Calculated properties

| crystal | space group | experiment | theory | result |
|---|---|---|---|---|
| terbium monotelluride | Fm-3m, no. 225 | - | r²SCAN+rVV10 | elastic shear modulus 26.4 GPa; Young modulus 70.5 GPa; negative ratio of transverse to axial strain 0.34; density 8.24 g/cm³; hydrostatic bulk modulus 71.7 GPa; universal elastic anisotropy index 9.5 |
| BaDy2CoO5 (barium dysprosium cobalt oxide) | Immm, no. 71 | - | r²SCAN+U | elastic shear modulus 71.6 GPa; Young modulus 185 GPa; negative ratio of transverse to axial strain 0.29; density 8.05 g/cm³; hydrostatic bulk modulus 145 GPa; universal elastic anisotropy index 0.76 |
| Ti2FeCoPt2Al2 | P-4m2 | - | r2SCAN meta-GGA | elastic shear modulus 85.9 GPa; Young modulus 223 GPa; negative ratio of transverse to axial strain 0.30; density 9.74 g/cm³; hydrostatic bulk modulus 183 GPa; universal elastic anisotropy index 0.71 |
| Mo5As4 | I4/m | - | r2SCAN meta-GGA | elastic shear modulus 91 GPa; Young modulus 230 GPa |
| Zr-Rh-Pd compound Zr8RhPd3 | P4/mmm, no. 123 | - | r2SCAN meta-GGA | elastic shear modulus 49.5 GPa; Young modulus 132 GPa; negative ratio of transverse to axial strain 0.33; density 8.04 g/cm³; hydrostatic bulk modulus 132 GPa; universal elastic anisotropy index 0.34 |
| YMgPt2P2 (yttrium magnesium platinum phosphide) | P63/mmc, no. 194 | - | r2SCAN meta-GGA | elastic shear modulus 49.0 GPa; Young modulus 130 GPa; negative ratio of transverse to axial strain 0.32; density 8.91 g/cm³; hydrostatic bulk modulus 110 GPa; universal elastic anisotropy index 0.58 |
| Cs2MnTe2 (cesium manganese telluride) | Ibam, no. 72 | - | r2SCAN meta-GGA | elastic shear modulus 6 GPa; Young modulus 15 GPa |
| C4H6Cl2N2OV | P-1, no. 2 | - | r²SCAN+rVV10 | elastic shear modulus 7.7 GPa; Young modulus 18.9 GPa; negative ratio of transverse to axial strain 0.22; density 1.81 g/cm³; hydrostatic bulk modulus 10.1 GPa; universal elastic anisotropy index 4.2 |
| CaPb2Cd5O8 (calcium lead cadmium oxide) | I4/mmm, no. 139 | - | r2SCAN meta-GGA | elastic shear modulus 49 GPa; Young modulus 131 GPa |
| anhydrite III (anhydrous calcium sulfate) | P6222, no. 180 | CaSO4 (anhydrite, Cmcm): shear modulus = 29.1 GPa (isotropic polycrystalline average), Young's modulus = 79 GPa | r²SCAN+rVV10 | elastic shear modulus 39 GPa; Young modulus 98 GPa |
| MoGaB | Cmcm | - | r2SCAN meta-GGA | elastic shear modulus 132.8 GPa; Young modulus 333 GPa |
| CaAu2Si | Cmcm | - | r2SCAN meta-GGA | elastic shear modulus 24.7 GPa; Young modulus 67.7 GPa; negative ratio of transverse to axial strain 0.37; density 9.20 g/cm³; hydrostatic bulk modulus 85.2 GPa; universal elastic anisotropy index 0.50 |